Computed values

r2SCAN gives Ba2CeBiO6 in No. 148 an energy above the hull (EAH) of 32 meV atom⁻¹, a crystal binding energy relative to isolated atoms of 5.42 eV atom⁻¹, a Fermi-level density of states of 0.41 per eV per atom, a bare electronic specific heat coefficient γ of 9.7 mJ/(mol K²), a density of 7.07 g/cm3 and a formation energy per atom including spin-orbit coupling of -2.633 eV atom⁻¹.
r2SCAN gives YAl11 in No. 141 an energy above the hull (EAH) of 97 meV atom⁻¹, a crystal binding energy relative to isolated atoms of 3.69 eV atom⁻¹, a Fermi-level density of states of 0.41 per eV per atom, a bare electronic specific heat coefficient γ of 11.8 mJ/(mol K²) and a density of 3.02 g/cm3.
r²SCAN+rVV10 predicts that MgSn3Te4 in No. 123 has an energy above the hull (EAH) of 32 meV atom⁻¹, a crystal binding energy relative to isolated atoms of 3.22 eV atom⁻¹, a Fermi-level density of states of 0.008 per eV per atom, a bare electronic specific heat coefficient γ of 0.16 mJ/(mol K²), a density of 6.06 g/cm3 and a formation energy per atom including spin-orbit coupling of -0.425 eV atom⁻¹.
r2SCAN gives LaMg3Pd2 in No. 12 an energy above the hull (EAH) of 61 meV atom⁻¹, a crystal binding energy relative to isolated atoms of 3.42 eV atom⁻¹, a Fermi-level density of states of 0.48 per eV per atom, a bare electronic specific heat coefficient γ of 6.78 mJ/(mol K²) and a density of 5.33 g/cm3.
r2SCAN predicts that Y2Zn6Sn3 in No. 189 has an energy above the hull (EAH) of 107 meV atom⁻¹, a crystal binding energy relative to isolated atoms of 2.74 eV atom⁻¹, a Fermi-level density of states of 0.20 per eV per atom, a bare electronic specific heat coefficient γ of 5.3 mJ/(mol K²), a density of 6.83 g/cm3 and a formation energy per atom including spin-orbit coupling of -0.299 eV atom⁻¹.
harmonic phonons (r²SCAN, with PBEsol+U's Born charges) predicts that Ca4AgO5 in No. 12 has a r2SCAN ratio of the top to the bottom of the first phonon gap (1 if gapless) of 1, a zero-point energy (ZPE) calculated with r2SCAN of 52.7 meV atom⁻¹, a lattice vibrational entropy (r2SCAN, T = 298 K) of 215 J/(mol K) and an isochoric heat capacity at 298 K from r2SCAN harmonic lattice dynamics of 211 J/(mol K).
r2SCAN gives Zr3Ru5B2 in No. 127 an energy above the hull (EAH) of 0.0 meV atom⁻¹, a crystal binding energy relative to isolated atoms of 6.77 eV atom⁻¹, a Fermi-level density of states of 0.52 per eV per atom, a bare electronic specific heat coefficient γ of 12.4 mJ/(mol K²) and a density of 9.42 g/cm3.
r2SCAN predicts that Sc2Rh4ZnGa in P4/mmm has a phonon entropy at 50 K of 17.6 J/(mol K), a phonon entropy at 100 K of 76.0 J/(mol K), a phonon entropy at 200 K of 181.6 J/(mol K), a phonon entropy at 298 K of 253.6 J/(mol K), a phonon entropy at 600 K of 388.8 J/(mol K) and a phonon entropy at 1000 K of 489.6 J/(mol K).
r²SCAN+rVV10 gives PdH2S4O14 in No. 14 a C_V at 50 K of 67 J/(mol K), a C_V at 100 K of 139 J/(mol K), a C_V at 200 K of 239 J/(mol K), a C_V at 298 K of 309 J/(mol K), a C_V at 600 K of 422 J/(mol K) and a C_V at 1000 K of 475 J/(mol K).
r²SCAN, quasi-harmonic to first order, at constant pressure, with the electrons' part, if any predicts that ZnSnAsP in I212121 has a C_P (r²SCAN, T = 300 K) of 92.4 J/(mol K).
r²SCAN, harmonic gives Nb2SnB3 in Cmmm a r2SCAN ratio of the top to the bottom of the first phonon gap (1 if gapless) of 1.67, a zero-point energy (ZPE) calculated with r2SCAN of 72.4 meV atom⁻¹ and a lattice vibrational entropy (r2SCAN, T = 298 K) of 114.6 J/(mol K).
r2SCAN predicts that Y4US7 in No. 8 has an energy above the hull (EAH) of 32 meV atom⁻¹, a crystal binding energy relative to isolated atoms of 5.82 eV atom⁻¹, a Fermi-level density of states of 0.10 per eV per atom, a bare electronic specific heat coefficient γ of 3.0 mJ/(mol K²), a density of 4.86 g/cm3 and a formation energy per atom including spin-orbit coupling of -2.262 eV atom⁻¹.
PBEsol+DMFT gives Ti3RhMn2 in No. 123 a coefficient of the T-linear term in the electronic heat capacity of 16.446 mJ/(mol K²).
r2SCAN gives La2WMoC3 in No. 8 an energy above the hull (EAH) of 21 meV atom⁻¹, a crystal binding energy relative to isolated atoms of 6.58 eV atom⁻¹, a Fermi-level density of states of 0.32 per eV per atom, a bare electronic specific heat coefficient γ of 5.18 mJ/(mol K²), a density of 8.52 g/cm3 and a formation energy per atom including spin-orbit coupling of -0.249 eV atom⁻¹.
r2SCAN gives Li2BaZn2Si2 in R-3m an energy above the hull (EAH) of 0.0 meV atom⁻¹, a crystal binding energy relative to isolated atoms of 2.89 eV atom⁻¹, a Fermi-level density of states of 0.27 per eV per atom, a bare electronic specific heat coefficient γ of 4.41 mJ/(mol K²) and a density of 4.00 g/cm3.
PBEsol+DMFT gives ZrNiSn in Cmcm a coefficient of the T-linear term in the electronic heat capacity of 5.868 mJ/(mol K²).